| Compound | Space group | Case | Functional | Result |
|---|---|---|---|---|
| tetragonal V2TiH | P4/nmm, no. 129 | double counting: fixed, kelvin: 600 | PBEsol+DMFT at 600 K with a fixed double counting, paramagnetic | paramagnet's gap by DMFT 0.0 eV; mass enhancement by DMFT 1.3; electronic heat capacity coefficient γ by DMFT, per formula unit 15.0 mJ/(mol K²); paramagnet's largest lasting local moment along one axis by DMFT 0.4 μB; largest instantaneous local moment along one axis by DMFT 1.96 μB |
| Co2ZrIn | Fm-3m | double counting: fixed, kelvin: 600 | PBEsol+DMFT at 600 K with a fixed double counting, paramagnetic | paramagnet's gap by DMFT 0.0 eV; mass enhancement by DMFT 2.1; electronic heat capacity coefficient γ by DMFT, per formula unit 34.5 mJ/(mol K²); paramagnet's largest lasting local moment along one axis by DMFT 0.5 μB; largest instantaneous local moment along one axis by DMFT 1.49 μB |
| monoclinic MnCa3SrO5 | P2_1/m, no. 11 | double counting: following, kelvin: 600 | PBEsol+DMFT at 600 K, paramagnetic | paramagnet's gap by DMFT 4.5 eV; paramagnet's largest lasting local moment along one axis by DMFT 4.9 μB; largest instantaneous local moment along one axis by DMFT 4.88 μB |
| monoclinic MnB2O4 | C2/c, no. 15 | double counting: following, kelvin: 600 | PBEsol+DMFT at 600 K, paramagnetic | paramagnet's gap by DMFT 6.2 eV; paramagnet's largest lasting local moment along one axis by DMFT 4.9 μB; largest instantaneous local moment along one axis by DMFT 4.89 μB |